According to DFT-r2SCAN, filled skutterudite Co$_{4}$LaP$_{12}$ has a V$_{zz}$(La) of 0.00 ×10²¹ V/m², a V$_{zz}$(Co) of -1.20 ×10²¹ V/m², an EFG asymmetry parameter η at the Co site of 0.00, an absolute value of the nuclear quadrupole coupling constant of cobalt of 12.2 MHz, a highest-frequency Co NQR line of 2.62 MHz and a V$_{zz}$(P) of -4.35 ×10²¹ V/m². According to DFT-r2SCAN, monoclinic ScNb intermetallic (P2$_{1}$/m, no. 11) has a V$_{zz}$(Sc) of 1.70 ×10²¹ V/m², an EFG asymmetry parameter η at the Sc site of 0.71, an absolute value of the nuclear quadrupole coupling constant of scandium of 9.05 MHz, a highest-frequency Sc NQR line of 1.84 MHz, a V$_{zz}$(Nb) of -3.69 ×10²¹ V/m² and an EFG asymmetry parameter η at the Nb site of 0.11. At the DFT-r2SCAN level, hexagonal ErCl$_{3}$O$_{12}$ (P6$_{3}$/m, no. 176) shows a V$_{zz}$(Cl) of -3.32 ×10²¹ V/m², an EFG asymmetry parameter η at the Cl site of 0.21, an absolute value of the nuclear quadrupole coupling constant of chlorine of 6.57 MHz and a highest-frequency Cl NQR line of 3.31 MHz. At the r2SCAN+rVV10 level, cubic strontium lanthanum antimonide (SrLa$_{3}$Sb$_{3}$) (P2$_{1}$3, no. 198) shows a V$_{zz}$(Sr) of -2.19 ×10²¹ V/m², an EFG asymmetry parameter η at the Sr site of 0.00, an absolute value of the nuclear quadrupole coupling constant of strontium of 16.2 MHz, a highest-frequency Sr NQR line of 2.69 MHz, a V$_{zz}$(Sb) of 6.96 ×10²¹ V/m² and an EFG asymmetry parameter η at the Sb site of 0.14. According to DFT-r2SCAN, orthorhombic MnBPO (Pmc2$_{1}$, no. 26) has a V$_{zz}$(Mn) of 13.9 ×10²¹ V/m², an EFG asymmetry parameter η at the Mn site of 0.63, an absolute value of the nuclear quadrupole coupling constant of manganese of 111 MHz, a highest-frequency Mn NQR line of 31.3 MHz, a V$_{zz}$(B) of 0.38 ×10²¹ V/m² and an EFG asymmetry parameter η at the B site of 0.29. According to DFT-r2SCAN, Y2Rh3ZnSi4 (P-4m2) has a V$_{zz}$(Y) of 4.11 ×10²¹ V/m², an EFG asymmetry parameter η at the Y site of 0.38, a V$_{zz}$(Zn) of -0.13 ×10²¹ V/m², an EFG asymmetry parameter η at the Zn site of 0.00, an absolute value of the nuclear quadrupole coupling constant of zinc of 0.397 MHz and a highest-frequency Zn NQR line of 0.119 MHz. At the DFT-r2SCAN level, monoclinic ordered Zr$_{0.5}$Ti$_{0.5}$Au$_{3}$ (C2/m, no. 12) shows a V$_{zz}$(Zr) of 4.43 ×10²¹ V/m², an EFG asymmetry parameter η at the Zr site of 0.19, an absolute value of the nuclear quadrupole coupling constant of zirconium of 18.9 MHz, a highest-frequency Zr NQR line of 5.62 MHz, a V$_{zz}$(Ti) of 3.86 ×10²¹ V/m² and an EFG asymmetry parameter η at the Ti site of 0.16. At the r2SCAN+rVV10 level, triclinic C$_{15}$H$_{12}$N$_{6}$OPbS$_{2}$ (P$\bar{1}$, no. 2) shows a V$_{zz}$(Pb) of -12.4 ×10²¹ V/m², an EFG asymmetry parameter η at the Pb site of 0.61, a V$_{zz}$(O) of -13.7 ×10²¹ V/m², an EFG asymmetry parameter η at the O site of 0.48, an absolute value of the nuclear quadrupole coupling constant of oxygen of 8.47 MHz and a highest-frequency O NQR line of 2.44 MHz. According to DFT-r2SCAN, triclinic Na$_{3}$ThP$_{3}$O$_{11}$ (P$\bar{1}$, no. 2) has a V$_{zz}$(Th) of 33.1 ×10²¹ V/m², an EFG asymmetry parameter η at the Th site of 0.61, an absolute value of the nuclear quadrupole coupling constant of thorium of 2490 MHz and a highest-frequency Th NQR line of 703 MHz. At the r2SCAN+rVV10 level, TlI-type thallous bromide shows a V$_{zz}$(Tl) of 3.66 ×10²¹ V/m², an EFG asymmetry parameter η at the Tl site of 0.62, a V$_{zz}$(Br) of -1.52 ×10²¹ V/m², an EFG asymmetry parameter η at the Br site of 0.87, an absolute value of the nuclear quadrupole coupling constant of bromine of 11.4 MHz and a highest-frequency Br NQR line of 6.36 MHz. According to DFT-r2SCAN, MgHfPt (Pnma) has a V$_{zz}$(Mg) of -0.25 ×10²¹ V/m², an EFG asymmetry parameter η at the Mg site of 0.43, an absolute value of the nuclear quadrupole coupling constant of magnesium of 1.20 MHz and a highest-frequency Mg NQR line of 0.348 MHz. According to DFT-r2SCAN, monoclinic calcium yttrium neptunium nitride (Ca$_{2}$YNpN$_{4}$) (P2/m, no. 10) has a V$_{zz}$(Y) of -8.10 ×10²¹ V/m² and an EFG asymmetry parameter η at the Y site of 0.58. At the DFT-r2SCAN level, orthorhombic RhCu intermetallic (Pmmn, no. 59) shows a V$_{zz}$(Rh) of -4.80 ×10²¹ V/m², an EFG asymmetry parameter η at the Rh site of 0.44, a V$_{zz}$(Cu) of -1.22 ×10²¹ V/m², an EFG asymmetry parameter η at the Cu site of 0.62, an absolute value of the nuclear quadrupole coupling constant of copper of 6.50 MHz and a highest-frequency Cu NQR line of 3.45 MHz. According to r2SCAN+rVV10, Ba2CdBiP (P21/m) has a V$_{zz}$(Cd) of 22.5 ×10²¹ V/m², an EFG asymmetry parameter η at the Cd site of 0.58, a V$_{zz}$(Bi) of -27.7 ×10²¹ V/m², an EFG asymmetry parameter η at the Bi site of 0.46, an absolute value of the nuclear quadrupole coupling constant of bismuth of 282 MHz and a highest-frequency Bi NQR line of 46.3 MHz. At the r2SCAN+rVV10 level, orthorhombic potassium lithium lutetium arsenide (K$_{2}$LiLuAs$_{2}$) (Ibam, no. 72) shows a V$_{zz}$(K) of -0.91 ×10²¹ V/m², an EFG asymmetry parameter η at the K site of 0.01, an absolute value of the nuclear quadrupole coupling constant of potassium of 1.33 MHz, a highest-frequency K NQR line of 0.664 MHz, a V$_{zz}$(Li) of 0.082 ×10²¹ V/m² and an EFG asymmetry parameter η at the Li site of 0.38. At the DFT-r2SCAN level, orthorhombic CoRh$_{4}$Pt$_{5}$ intermetallic (Pmmm, no. 47) shows a V$_{zz}$(Co) of -4.60 ×10²¹ V/m², an absolute value of the nuclear quadrupole coupling constant of cobalt of 46.7 MHz and a highest-frequency Co NQR line of 10.0 MHz.